Compound  Space group  Functional  Remark  Result
calcium ferrite-type MgAl2O4  Pnma  r²SCAN  -  unit cell volume (Z = 4) 238.6 Å³; volume per atom 8.520 Å³
InGaNBi  Pmn2$_{1}$  GGA-PBEsol  doubtful: it relaxed to a cell whose proportions differ from the given one's by over 8%  cell volume (8 atoms) 174.7 Å³